EAM (force field) run on Ta3Ni4 (space group I4/mmm), ε = +2% along [100], all other strain components zero finished: strain energy per atom = 2.009 meV/atom, uniaxial stress σ (positive in tension) = 2.368 GPa
Tersoff (force field) run on alpha-cristobalite SiO2 (space group P4_12_12), +4.5% [001]/[110] shear strain finished: strain energy per atom = 4.355 meV/atom, τ = 2.026 GPa
MACE-MPA-0 (machine-learned potential) run on GaAl5N5P (space group P3m1), +3% biaxial (0001) strain at constant perpendicular cell length finished: strain energy per atom = 23.63 meV/atom, average in-plane normal stress (+ tensile, − compressive) = 10.19 GPa
DFT (PBEsol) run on Ca3ZnO4 (space group Cmmm), -1.6% [001] uniaxial strain finished: strain energy per atom = 1.568 meV/atom, uniaxial stress σ (positive in tension) = -2.559 GPa